DFT results

| crystal | symmetry | functional | magnetic moment [μB per formula unit] |
|---|---|---|---|
| tetragonal NaLiUF₆ | P4₂nm, #102 | r²SCAN+U | 2.00 |